Calculated properties

rhombohedral Sc2ZnTiO6 in R-3, no. 148 by LDA -> volume of the conventional unit cell (hexagonal axes) 325.4 Å³, number of atoms in the cell 30, volume per atom 10.85 Å³
Ba2MnGa2O6 in R-3m by SevenNet-l3i5 (machine-learned potential) -> volume of the conventional unit cell (hexagonal axes, Z = 3) 544.3 Å³
Nb5Mo in P4/mmm by PBEsol -> volume of the conventional unit cell 102.5 Å³, number of atoms in the cell 6, volume per atom 17.08 Å³
cubic Mn3Sn in Fm-3m, no. 225 by r²SCAN -> volume of the conventional unit cell (16 atoms) 261.4 Å³, volume per atom 16.34 Å³
monoclinic BaSr3S2F4 in Pm, no. 6 by HSE06 -> volume of the conventional unit cell 218.0 Å³, number of atoms in the cell 10
trigonal Cr3Te4 in P-3m1, no. 164 by r2SCAN+rVV10 -> volume of the conventional unit cell 173.0 Å³, number of formula units Z 1
tetragonal SrLa2Cu2O6 in I4/mmm, no. 139 by PBE -> volume of the conventional unit cell 302.6 Å³, number of atoms in the cell 22, volume per atom 13.75 Å³
tetragonal Ni34Mn3O40 in I4/mmm, no. 139 by r2SCAN+U -> volume of the conventional unit cell (154 atoms) 1454 Å³